Computed values

Q: What does DFT (r2SCAN) give for aluminate sodalite Ca4Al6O12S?
A: The largest shear thickness coupling k2 is 8.3 %, the largest clamped film e31f is 0.54 C/m² and the largest harvesting figure is 4.4 GPa.

Task: estimate the r²SCAN+U and HSE06 result for tetragonal CrTaO4 (I41md, #109).
Answer: largest shear thickness coupling k2 0.7 %, largest clamped film e31f 0.46 C/m² and largest harvesting figure 0.95 GPa

Q: What does DFT (r2SCAN) give for Ba3Sr9Al4O16F4 (P422)?
A: The largest shear thickness coupling k2 is 0.0 %, the largest clamped film e31f is 0.06 C/m² and the largest harvesting figure is 0.03 GPa.

Q: What does DFT (r2SCAN) give for tetragonal Ag2HgGeS4 (I-42m, #121)?
A: The largest shear thickness coupling k2 is 5.5 %, the largest clamped film e31f is 0.46 C/m² and the largest harvesting figure is 1.7 GPa.

Task: estimate the DFT (r2SCAN) result for tetragonal CuAl3As2Se2 (P-4m2, #115).
Answer: largest shear thickness coupling k2 0.0 %, largest clamped film e31f 0.01 C/m² and largest harvesting figure 0 GPa

Task: estimate the DFT (r2SCAN) result for ZnAlON (Pca21).
Answer: largest shear thickness coupling k2 6.5 %, largest clamped film e31f 1.07 C/m² and largest harvesting figure 12.4 GPa

Task: estimate the r²SCAN+rVV10 and r²SCAN result for orthorhombic RbGeI3 (P212121, #19).
Answer: largest shear thickness coupling k2 0.1 %, largest clamped film e31f 0.11 C/m² and largest harvesting figure 0.03 GPa

Task: estimate the DFT (r2SCAN) result for Nb2FePdSn2 (I-42d).
Answer: largest shear thickness coupling k2 11.8 %, largest clamped film e31f 2.44 C/m² and largest harvesting figure 15.3 GPa

Task: estimate the DFT (r2SCAN) result for trigonal YScCF2 (P3m1, #156).
Answer: largest shear thickness coupling k2 3.0 %, largest clamped film e31f 1.26 C/m² and largest harvesting figure 5.5 GPa

Q: What does r²SCAN and PBEsol+U give for tetragonal CuFeSe2 (P-42m, #111)?
A: The largest shear thickness coupling k2 is 0.6 %, the largest clamped film e31f is 0.24 C/m² and the largest harvesting figure is 0.4 GPa.